{"formula": "Ho5YN4", "sg": "No. 164", "xc": "DFT-r2SCAN", "compression modulus [GPa]": 106}
{"formula": "Ba2AgTeO6 (101)", "sg": "No. 87", "case": "O termination above Ba, O and O, from the bulk band edges", "xc": "DFT-HSE06", "surface ionization potential (IP) [eV]": 6.44}
{"formula": "Tl23Cu7AuTcBr48", "sg": "No. 2", "xc": "r2SCAN+U+rVV10", "compression modulus [GPa]": 19}
{"formula": "Ba2SnSb2", "sg": "No. 36", "xc": "r2SCAN+rVV10", "phonon free energy at 50 K [meV atom⁻¹]": 15, "phonon free energy at 100 K [meV atom⁻¹]": 6, "phonon free energy at 200 K [meV atom⁻¹]": -27, "phonon free energy at 298 K [meV atom⁻¹]": -72, "phonon free energy at 600 K [meV atom⁻¹]": -255, "phonon free energy at 1000 K [meV atom⁻¹]": -557}
{"formula": "BaPt2S3", "sg": "No. 92", "xc": "DFT-r2SCAN", "effective mass of holes in the a–b plane [m0]": 4.3, "mh* (∥ c) [m0]": 30}
{"formula": "CuAl2-type In2Cu", "xc": "SCAN", "DOS near EF (about ±0.2 eV) [states/eV per atom]": 0.354}
{"formula": "NaLiSn2S4", "sg": "No. 42", "xc": "DFT-r2SCAN", "per-atom electron population of the occupied Sn(5s) states": 1.5, "normalized first moment of the occupied Sn 5s projected density of states about EF [eV]": -6.84, "per-atom electron population of the occupied Sn(5p) states": 1.9, "per-atom electron population of the occupied S(3p) states": 4.8, "normalized first moment of the occupied S 3p projected density of states about EF [eV]": -2.78}
{"formula": "TiZn7", "sg": "R-3m", "xc": "DFT-r2SCAN", "CIELAB lightness L*": 81, "CIE 1976 a* coordinate": 1, "b* value": -3, "C* (CIELAB color)": 3}
{"formula": "MgScIr2Ga2 (11-20)", "sg": "No. 164", "case": "slab thickness = 6.5 Å", "xc": "DFT-PBEsol", "surface energy σ [J m-2]": 1.72}
{"formula": "AgSn2As3", "sg": "Cc", "xc": "HSE06+SOC", "intrinsic carrier density at 300 K [cm⁻³]": 1.2e+18, "intrinsic carrier density at 600 K [cm⁻³]": 5.4e+18, "intrinsic carrier density at 900 K [cm⁻³]": 1.5e+19}
{"formula": "Ti4AuC2P", "sg": "No. 187", "xc": "DFT-r2SCAN", "bandgap calculated with spin–orbit coupling (SOC) [eV]": 0.00}
{"formula": "V(SO4)2", "sg": "No. 12", "case": "T = 300 K", "xc": "r2SCAN+U+rVV10", "percentage ratio of third-order to harmonic forces under classical thermal sampling": 13}
{"formula": "CdP2", "sg": "No. 98", "case": "Se_P, defect formation energy minimized over growth conditions", "xc": "r2SCAN with HSE06 band edges", "ΔHf (EF = E_VBM + Eg/2) [eV]": 1.25}
{"formula": "LaPdCuGa", "sg": "No. 160", "xc": "DFT-r2SCAN", "density of states at the Fermi level [per eV per atom]": 0.62}
{"formula": "triclinic CaSi2O5", "case": "Si_i", "xc": "r2SCAN with HSE06 band edges", "(1+/0) thermodynamic transition level above the valence band edge [eV]": 4.33, "(1+/0) thermodynamic transition level below the conduction band edge [eV]": 2.61, "(0/1-) thermodynamic transition level above the valence band edge [eV]": 5.24, "(0/1-) thermodynamic transition level below the conduction band edge [eV]": 1.70, "(1-/2-) thermodynamic transition level above the valence band edge [eV]": 5.85, "(1-/2-) thermodynamic transition level below the conduction band edge [eV]": 1.09}
{"formula": "InSeCl", "sg": "No. 59", "case": "carriers: electrons, per-atom: 0.02", "xc": "DFT-r2SCAN", "r2SCAN superconducting transition temperature at a doping of 0.02 electrons per atom [K]": 0.9, "anisotropic Tc at a doping of 0.02 electrons per atom (r2SCAN) [K]": 0.9, "e-ph coupling parameter for 0.02 excess electrons per atom using the r²SCAN functional": 0.47, "Allen-Dynes logarithmic average frequency ωln for n-type doping of 0.02 carriers per atom, calculated with r2SCAN [meV]": 10.7}
{"formula": "C2H18CoN2O12S2", "sg": "No. 2", "xc": "r2SCAN+U+rVV10", "hole effective density of states (Nv) at 300 K [cm⁻³]": 8.3e+20, "VB1–VB2 splitting in the spin channel of the VBM [eV]": 0.25, "splitting between the highest spin-up and highest spin-down valence states [eV]": 0.48}
{"formula": "PrPt2", "sg": "Fd-3m", "expt.": "a = 7.711 Å (MgCu2 type)", "xc": "HSEsol", "unit-cell parameter a [angstrom]": 7.704}
{"formula": "Ba4Sr3Zn", "sg": "P4/mmm", "xc": "DFT-r2SCAN", "rigidity modulus [GPa]": 7.0, "tensile modulus [GPa]": 17.7, "Poisson's ratio ν": 0.26, "D_calc [g cm⁻³]": 3.35, "K [GPa]": 12.2, "universal anisotropy factor AU": 3.0}
{"formula": "orthorhombic Ag2BaSnSe4(010) deposited on orthorhombic PbBi2S4(100)", "xc": "r2SCAN+rVV10", "interfacial work of separation [J m-2]": 0.33, "shortest interatomic distance across the interface [angstrom]": 2.52, "interface dipole (ID) [eV]": 0.15}
{"formula": "Bi3NiO6", "sg": "No. 2", "xc": "r2SCAN+U+rVV10", "remark": "the magnetic order is undecided", "maximum on-site magnetic moment [μB]": 1.69, "magnetisation μ0M [T]": 0.05, "FM stabilisation energy against the most favourable competing order [meV per magnetic atom]": 0.0}
{"formula": "Ba3Dy2P4S16", "sg": "No. 60", "case": "geometry optimized with r2SCAN", "xc": "B3LYP", "remark": "4f levels left out", "theoretical VBM–CBM gap [eV]": 3.79}
{"formula": "Ho(SeO3)F", "sg": "No. 14", "xc": "DFT-r2SCAN", "specific heat at constant volume at 298 K [J/(g K)]": 0.378}
{"formula": "Eu2SiO4", "sg": "Pnma", "xc": "DFT-r2SCAN", "Vzz(Si) [×10²¹ V/m²]": 1.24, "η of the EFG at Si": 0.84}
{"formula": "low quartz (SiO2)", "case": "Na_i", "xc": "DD-RSH-CAM", "remark": "further charges may be stable", "300 K emission peak width (FWHM) for capture of a VBM hole by the 0 charge state [eV]": 1.24}
{"formula": "Cs3Al12O5N9", "sg": "P-42m", "xc": "r2SCAN+rVV10", "theoretical VBM–CBM gap [eV]": 0.00}
{"formula": "Rh2ZnAl", "sg": "No. 123", "xc": "DFT-r2SCAN", "ΔHf [eV/atom]": -0.86}
{"formula": "CsRbCaH4", "sg": "No. 107", "case": "+4.5% [100]/[001] shear strain", "xc": "PBE0", "theoretical VBM–CBM gap [eV]": 4.87}
{"formula": "Mg3V2O8", "sg": "No. 64", "case": "p-type carriers", "xc": "HSE06+SOC", "maximum PF/τ at 300 K [×10¹⁰ W/(m K² s)]": 6.8}
{"formula": "Ga2GeO5", "sg": "No. 63", "case": "Ga_Ge", "xc": "r2SCAN with HSE06 band edges", "no-phonon line energy for electron trapping by the defect in charge state 0 [eV]": 3.18, "Franck-Condon shift dFC for capture of an electron by a center of charge 0 [eV]": 1.32, "avg. phonon energy (e⁻ capture at q = 0) [meV]": 55, "lower bound on the Huang–Rhys factor S for electron capture in charge state 0": 23.9, "configuration-coordinate crossing-point barrier for electron capture by the 0 charge state [eV]": 0.65, "emission peak energy for radiative electron capture in charge state 0 [eV]": 1.85}
{"formula": "rhombohedral MoS2(0001) deposited on monoclinic PbTi3O7(001)", "xc": "r2SCAN+rVV10", "interfacial work of separation [J m-2]": 0.30, "shortest interatomic distance across the interface [angstrom]": 2.82, "interface dipole (ID) [eV]": -0.14}
{"formula": "GdSbI6", "sg": "No. 5", "xc": "r2SCAN+rVV10", "convex hull distance ΔE_hull [meV atom⁻¹]": 4, "cohesion energy [eV/atom]": 2.95, "D_calc [g cm⁻³]": 5.08, "SOC-corrected formation energy [eV/atom]": -0.960}